At the HSE06 hybrid DFT level, TlIrH2Cl8 [P-1, #2] shows a calculated VBM–CBM gap of 2.05 eV. At the r2SCAN meta-GGA level, Y3Hf3Rh9Si2 [P-62m, #189] shows a calculated VBM–CBM gap of 0.00 eV. According to HSE06 hybrid DFT, KHf2(AsO4)3 [R-3c] has a calculated VBM–CBM gap of 6.28 eV. According to DD-r²SCANH with spin-orbit coupling, tetragonal PtS has a calculated VBM–CBM gap of 1.26 eV. When PtS (P42/mmc) is measured, the optical gap is 0.8 eV (tetragonal, B17, polycrystal). According to HSE06 hybrid DFT, CaPd3O6 [Cmmm, #65] has a calculated VBM–CBM gap of 1.20 eV. At the HSE06 hybrid DFT level, the (110) surface of Heusler TiPd2Al [Fm-3m, #225] (6.6 Å film) shows a calculated VBM–CBM gap of 0.00 eV. At the revTPSS level, Ga2BN3 [Imm2] (at 5 GPa) shows a calculated VBM–CBM gap of 2.62 eV. According to r2SCAN meta-GGA, TaCrNi [Amm2] has a calculated VBM–CBM gap of 0.00 eV.